First-principles data

| Crystal | Symmetry | System | Theory | Result |
|---|---|---|---|---|
| Cu2HgIn2Se3S2 | Cm | - | DFT-r2SCAN | frequency of the highest optical mode at Γ in the computed cell 318.9 cm^-1; ΔE_mix vs. Cm Cu2HgIn2S5 and Cm Cu2HgIn2Se5 0.372 meV atom⁻¹ |
| TiTe | Pnma | on the lattice of ZrTe | SevenNet-l3i5 (machine-learned potential) | frequency of the highest optical mode at Γ in the computed cell 204.6 cm^-1 |
| AlIn3NP3 | Cm | - | GFN1-xTB (tight binding) | frequency of the highest optical mode at Γ in the computed cell 524.9 cm^-1; ΔE_mix vs. Cm In4NP3 and Cm Al4NP3 -172.6 meV atom⁻¹ |
| CaMgAg4Se8 | I-4 | - | DFT-r2SCAN | frequency of the highest optical mode at Γ in the computed cell 243.4 cm^-1 |
| WCdAl2 | I4/mmm | - | PET-OMat-S (machine-learned potential) | frequency of the highest optical mode at Γ in the computed cell 329.9 cm^-1 |
| CsK2Au3Br6 | C2/m | - | DFT-r2SCAN | frequency of the highest optical mode at Γ in the computed cell 246.4 cm^-1; ΔE_mix vs. R-3m KAuBr2 and R-3m CsAuBr2 1.950 meV atom⁻¹ |
| HfS2 | C2/m | - | DFT-r2SCAN | frequency of the highest optical mode at Γ in the computed cell 407.8 cm^-1 |
| SrLaPd6Au4 | Immm | - | DFT-HSE06 | frequency of the highest optical mode at Γ in the computed cell 225.4 cm^-1 |
| VNi2 | Cmcm | on the lattice of NbNi2 | MACE-MPA-0 (machine-learned potential) | frequency of the highest optical mode at Γ in the computed cell 193.8 cm^-1 |
| HfZr2Se6 | R-3 | - | rVV10 | frequency of the highest optical mode at Γ in the computed cell 226.4 cm^-1 |
| In2Al2P3As | Cmm2 | - | DFT-PBEsol | frequency of the highest optical mode at Γ in the computed cell 405.7 cm^-1 |
| zinc-blende CdO | - | - | DFT-r2SCAN | frequency of the highest optical mode at Γ in the computed cell 468.4 cm^-1 |
| Pb2Sn2Te2SSe | Cm | - | DFT-r2SCAN | frequency of the highest optical mode at Γ in the computed cell 201.8 cm^-1; ΔE_mix vs. Cm Pb2Sn2S3Se and Cm Pb2Sn2Te3Se 14.62 meV atom⁻¹ |
| IrRh2P3I5Cl | Cm | - | vdW-DF2 | frequency of the highest optical mode at Γ in the computed cell 380.0 cm^-1; ΔE_mix vs. P31m Rh3P3I5Cl and P31m Ir3P3I5Cl -2.324 meV atom⁻¹ |
| AsNO | Cc | - | DFT-r2SCAN | frequency of the highest optical mode at Γ in the computed cell 1018 cm^-1 |
| Pb2Sn2SeS2Te | Pmmm | - | DFT-PBEsol | frequency of the highest optical mode at Γ in the computed cell 212.2 cm^-1 |
| MgCdZnSe2S | P1 | - | DFT-PBEsol | frequency of the highest optical mode at Γ in the computed cell 338.8 cm^-1; ΔE_mix vs. Cm MgCdZnSe3 and Cm MgCdZnS3 -0.029 meV atom⁻¹; hole effective mass (harmonic mean over directions) 0.361 m_e |